crystal & space group & method & remark & result \\
\hline
rhombohedral Fe$_{4}$Ru$_{8}$Ga$_{3}$Ge & R$\bar{3}$m & r²SCAN & - & unit-cell volume (hexagonal axes) 633.1 Å³; number of atoms in the cell 48; volume per atom 13.19 Å³ \\
InAlP2 & P3m1 & GGA-PBEsol & - & unit cell volume 91.25 Å³; number of formula units Z 1; volume per atom 22.81 Å³ \\
monoclinic Ca$_{2}$HfTiO$_{6}$ & P2$_{1}$/c & r²SCAN & - & unit cell volume 238.8 Å³; number of formula units Z 2 \\
trigonal Pb$_{2}$H$_{2}$O$_{2}$ClBr & P3m1 & SCAN & - & volume of the unit cell 152.4 Å³; number of formula units Z 1 \\
monoclinic Zn$_{2}$CdHgTeSe$_{3}$ & Cm & HSE & - & unit cell volume 439.5 Å³; number of formula units Z 2; volume per atom 27.47 Å³ \\
TaNb5C3Se6 & Cm & r2SCAN+D3(BJ) & - & volume of the conventional unit cell 519.1 Å³; number of formula units Z 2 \\
orthorhombic lanthanum gallium oxide & - & LDA & - & volume of the conventional unit cell 227.6 Å³; number of atoms in the cell 20; volume per atom 11.38 Å³ \\
Lu3CuO6 & P-1 & r²SCAN & - & cell volume 121.9 Å³; number of atoms in the cell 10 \\
orthorhombic V$_{3}$Rh$_{5}$ & Amm2 & r²SCAN & - & unit-cell volume (16 atoms) 214.7 Å³; volume per atom 13.42 Å³ \\
cubic CrMn$_{2}$Ni & Fm$\bar{3}$m & OFR2 & doubtful & volume of the unit cell 188.8 Å³; number of formula units Z 4; volume per atom 11.80 Å³ \\
monoclinic Sr$_{2}$TeSeV$_{4}$O$_{16}$ & C2/m & SCAN+rVV10 & doubtful: the cell may not be fully relaxed & cell volume 710.3 Å³; number of atoms in the cell 48 \\
trigonal CsKNaP & P$\bar{3}$m1 & LDA & doubtful: it relaxed to a cell whose proportions differ from the given one's by over 8% & unit cell volume 251.1 Å³; number of formula units Z 2 \\
trigonal Mo$_{2}$WO$_{9}$ & P$\bar{3}$m1 & PET-MAD-S 1.6 (machine-learned potential) & - & conventional cell volume 163.7 Å³; number of atoms in the cell 12; volume per atom 13.64 Å³ \\
CsPt3Tl5 & P6/mmm & r²SCAN & - & cell volume V (9 atoms) 269.0 Å³; volume per atom 29.89 Å³ \\
orthorhombic Cu$_{14}$AuGe & Amm2 & r²SCAN & - & unit cell volume 388.2 Å³; number of atoms in the cell 32 \\
cubic zinc gallium sulfide & Fd$\bar{3}$m & PBE+D3(BJ) & - & unit-cell volume 1035 Å³; number of atoms in the cell 56; volume per atom 18.49 Å³ \\
tetragonal dimanganese arsenide & P4/nmm & r²SCAN & - & conventional cell volume (Z = 2) 94.14 Å³; volume per atom 15.69 Å³ \\
tetragonal Tl$_{2}$CdSnS$_{4}$ & I$\bar{4}$2m & r²SCAN & - & conventional cell volume 419.2 Å³; number of atoms in the cell 16 \\
Ta18W12TlIn5 & Pmm2 & r²SCAN & - & cell volume (36 atoms) 672.8 Å³ \\
tetragonal CrNi$_{2}$ & I4/mmm & r²SCAN & - & volume of the conventional unit cell 63.69 Å³; number of formula units Z 2 \\
monoclinic BaRu$_{2}$O$_{5}$F$_{2}$ & C2 & r²SCAN & - & unit cell volume 273.4 Å³; number of formula units Z 2 \\
monoclinic ferrous molybdate & C2/m & r2SCAN+U & - & volume of the unit cell (Z = 4) 301.4 Å³ \\
tetragonal BaLa$_{2}$CdO$_{5}$ & I4/mcm & r²SCAN & - & unit-cell volume 590.8 Å³; number of formula units Z 4 \\
tetragonal RuCuAl & I4mm & PET-OMAD-S (machine-learned potential) & - & conventional cell volume (Z = 2) 76.59 Å³ \\
monoclinic BiSnSe$_{3}$ & P2$_{1}$/m & r2SCAN+rVV10 & - & unit-cell volume 277.4 Å³; number of formula units Z 2 \\
tetragonal TiVGe & P4/nmm & r²SCAN & - & unit cell volume (6 atoms) 89.70 Å³ \\
rhombohedral ordered Mg$_{0.25}$Hg$_{0.75}$S & R3m & GGA-PBEsol & - & volume of the conventional unit cell (hexagonal axes, 24 atoms) 593.8 Å³ \\
TiRuCN & P3m1 & WC & - & cell volume V 39.79 Å³; number of atoms in the cell 4 \\
Ti6AuAs2 & P-62m & r²SCAN & - & unit-cell volume (9 atoms) 149.0 Å³ \\
orthorhombic LaY$_{2}$ScP$_{4}$ & Cmmm & r²SCAN & - & unit cell volume (16 atoms) 368.7 Å³ \\
triclinic NaCaB$_{5}$O$_{6}$(OH)$_{6}$·5H$_{2}$O & P$\bar{1}$ & HSEsol & - & volume of the unit cell 652.8 Å³; number of formula units Z 2 \\
KLi2SbS4 & I-42m & HSE & - & volume of the conventional unit cell 387.3 Å³; number of formula units Z 2 \\